DFT results

[r2SCAN shifted to the HSE06 gap] Cr2In2S6Ti in C2/m, No. 12: refractive index at 589 nm (at 23° from c) = 3.95, refractive index at 589 nm (at 20° from b) = 4.34, refractive index at 589 nm (at 3° from a) = 4.52
[r2SCAN+U+rVV10] C4H6Mn2O6 in P2_1/c, No. 14: energy above hull = 76 meV/atom, density = 2.53 g/cm³
[r2SCAN+rVV10] AuBi2La in I4/mmm, No. 139: mean Bader basin volume (La) = 22.9 Å³, mean Bader basin volume (Au) = 23.8 Å³, mean Bader basin volume (Bi) = 32.0 Å³
[PET-MAD-S 1.6 (machine-learned potential)] RhSr2Zn in Amm2, No. 38: lowest optical phonon at the zone centre (negative if imaginary) = 80.48 cm⁻¹
[PBEsol] RuY3Zn2 in P4/mmm, No. 123: elastic constant C33 = 100.8 GPa, elastic constant C44 = 42.14 GPa, Poisson's ratio (Hill average) = 0.302, longitudinal speed of sound in a polycrystal = 4.418 km/s, transverse speed of sound in a polycrystal = 2.351 km/s, elastic Debye temperature = 284.1 K
[HISS] B19 MoRh in Pmma, No. 51, (0 0 1) surface, film thickness 4.8 Å: calculated band gap = 0.00 eV [lab value: bulk MoRh (phase not stated): band gap 0 eV (a metal, no gap)]
[r2SCAN with HSE06 band edges] BaCaGa4O8 in Imm2, No. 44, substitutional K impurity at the Ba site (remark: further charges may be stable): emission width at 300 K (electron capture at charge 0) = 0.76 eV
[r²SCAN] Ru4ScTa3 in Pmmm, No. 47: states at the Fermi level per eV per atom of its element (Sc 3d) = 0.21, states at the Fermi level per eV per atom of its element (Ta 5d) = 0.82, states at the Fermi level per eV per atom of its element (Ru 4d) = 0.78